Formula, Space group, Functional, Result
Mg3ZnO4, P4/mmm, PBEsol+D3, unit cell volume 74.31 Å³; number of atoms in the cell 8; volume per atom 9.289 Å³
ordered Sb2SeS0.5Te1.5, "C2/m, monoclinic", PBEsol, unit cell volume (20 atoms) 566.2 Å³